Computed values

r2SCAN gives the Mössbauer hyperfine parameters of 119Sn in tetragonal Ge2 Sn1 Yb2 in P4/mbm an isomer shift against CaSnO3 or SnO2 (Sn) of 2.28 mm/s, a quadrupole splitting (Sn) of 1.59 mm/s, a field gradient Vzz (Sn) of -19.1 ×10²¹ V/m² and a field gradient's asymmetry (Sn) of 0.00.

r2SCAN gives the Mössbauer hyperfine parameters of 119Sn in tetragonal Co2 Sn1 U2 in P4/mbm an isomer shift against CaSnO3 or SnO2 (Sn) of 1.73 mm/s, a quadrupole splitting (Sn) of -0.75 mm/s, a field gradient Vzz (Sn) of 9.01 ×10²¹ V/m² and a field gradient's asymmetry (Sn) of 0.00.

r2SCAN gives the 119Sn Mössbauer spectrum of CuNi3Sn2S8 in Imm2 an isomer shift against CaSnO3 or SnO2 (Sn) of 1.32 mm/s, a quadrupole splitting (Sn) of 0.32 mm/s, a field gradient Vzz (Sn) of -3.85 ×10²¹ V/m² and a field gradient's asymmetry (Sn) of 0.03.

r2SCAN gives the Mössbauer hyperfine parameters of 119Sn in monoclinic In5 Sn1 in C2/m an isomer shift against CaSnO3 or SnO2 (Sn) of 2.66 mm/s, a quadrupole splitting (Sn) of 0.77 mm/s, a field gradient Vzz (Sn) of -9.04 ×10²¹ V/m² and a field gradient's asymmetry (Sn) of 0.43.

r2SCAN gives the Mössbauer hyperfine parameters of 119Sn in monoclinic Au4 Sn1 Zn1 in P2/m an isomer shift against CaSnO3 or SnO2 (Sn) of 2.45 mm/s, a quadrupole splitting (Sn) of 0.82 mm/s, a field gradient Vzz (Sn) of -9.88 ×10²¹ V/m² and a field gradient's asymmetry (Sn) of 0.03.

r2SCAN predicts that the Mössbauer hyperfine parameters of 119Sn in monoclinic ordered YSn0.5Ge0.5 in P2_1/m has an isomer shift against CaSnO3 or SnO2 (Sn) of 1.88 mm/s, a quadrupole splitting (Sn) of 1.42 mm/s, a field gradient Vzz (Sn) of -16.8 ×10²¹ V/m² and a field gradient's asymmetry (Sn) of 0.34.

r2SCAN predicts that the Mössbauer hyperfine parameters of 119Sn in orthorhombic Mg5 Rh6 Sn1 in Cmmm has an isomer shift against CaSnO3 or SnO2 (Sn) of 1.29 mm/s, a quadrupole splitting (Sn) of 0.04 mm/s, a field gradient Vzz (Sn) of -0.47 ×10²¹ V/m² and a field gradient's asymmetry (Sn) of 0.59.

r²SCAN+rVV10 gives the Mössbauer hyperfine parameters of 119Sn in monoclinic Ra2 S2 Sn1 Te2 in P2_1/m an isomer shift against CaSnO3 or SnO2 (Sn) of 1.50 mm/s, a quadrupole splitting (Sn) of 0.17 mm/s, a field gradient Vzz (Sn) of -1.87 ×10²¹ V/m² and a field gradient's asymmetry (Sn) of 0.68.